Simulation summary

Task: estimate the DFT (r2SCAN) result for Rb3NaV2O7 (C2/m).
Answer: ΔE_f -2.46 eV atom⁻¹

Task: estimate the r2SCAN+rVV10 result for RaHgO2 (#166).
Answer: NN Hg–O separation 1.96 Å and NN Ra–O separation 2.77 Å

Task: estimate the DFT (r2SCAN) result for CaPdGa (#189).
Answer: lightness in the CIE L*a*b* color space 83, color coordinate a* 0.00, CIELAB b* 16 and CIE 1976 a,b chroma 16

Task: estimate the r2SCAN+rVV10 with HSE06 band edges result for the Pd(100)/ML WS2 contact (remark: this method failed a lab check: a barrier's change between two contacts, against spectra).
Answer: Schottky barrier height for electrons 1.083 eV and Schottky barrier height for holes 0.983 eV

Q: What does Eliashberg theory (on r2SCAN's linear response, with PBEsol's spin-orbit correction) give for CaBi3 (Pm-3m)?
A: The Sommerfeld constant from r2SCAN with any spin-orbit coupling correction included is 11.46 mJ/(mol K²), the anisotropic Migdal–Eliashberg critical temperature T_c (r²SCAN, SOC-corrected where applicable) is 6.1 K, the EPC constant λ (r2SCAN, SOC-corrected where applicable) is 1.48, the isotropic Eliashberg T_c (r2SCAN, SOC-corrected where applicable) is 6.0 K, the r2SCAN Fermi-surface spread of the superconducting gap Δ_k, including any spin-orbit correction is 20 % and the r2SCAN London penetration depth λ_L in the clean limit, including any SOC correction is 56 nm.

Q: What does DFT (r2SCAN) give for ScZrMn4 (#216)?
A: The electric field gradient V_zz at Sc is -0.80 ×10²¹ V/m², the EFG asymmetry (Sc) is 0.00, the size of the Sc NMR quadrupolar coupling C_Q is 4.25 MHz, the highest nuclear quadrupole resonance frequency of scandium is 0.910 MHz, the electric field gradient V_zz at Zr is -2.69 ×10²¹ V/m² and the EFG asymmetry (Zr) is 0.00.

Q: What does DFT (r2SCAN) give for Ba2HfTiN4 (#99) (temperature: 300 K)?
A: The phonon frequency below which 50% of the heat is carried is 66 cm⁻¹ and the phonon frequency below which 90% of the heat is carried is 311 cm⁻¹.

Task: estimate the DFT (r2SCAN) result for Ca2Rh2GeSi (P4mm).
Answer: n(Rh 4d) per atom summed over filled states 8.5, occupied Rh 4d band centre relative to E_F -3.22 eV, n(Ge 4s) per atom summed over filled states 1.5, occupied Ge 4s band centre relative to E_F -9.22 eV, n(Ge 4p) per atom summed over filled states 3.4 and occupied Ge 4p band centre relative to E_F -3.17 eV

Task: estimate the DFT (r2SCAN) result for the (11-23) surface of TmBiO3 (R3c).
Answer: surface energy 1.03 J/m2

Task: estimate the DFT (r2SCAN) result for CaRhRuO6 (#163).
Answer: Néel transition temperature 252 K, mean-field estimate of the ordering temperature 465 K, paramagnetic Curie–Weiss temperature -431 K, maximum magnon velocity 23 km/s and slowest magnon speed 5.3 km/s

Task: estimate the DFT (r2SCAN) result for MnNi7 (Fm-3m).
Answer: rigidity modulus 104 GPa and Young's modulus 266 GPa

Q: What does r2SCAN+rVV10 give for La2YAuTe5 (#36)?
A: The electron effective mass for density of states calculations is 0.47 m0, the conduction-band effective DOS at room temperature is 8e+18 per cm³, the energy distance from the lowest conduction band to the next is 0.30 eV, the valence-band hole effective mass is 0.28 m0, the valence-band density-of-states effective mass is 0.39 m0 and the 300 K effective density of valence-band states N_V is 6.1e+18 per cm³.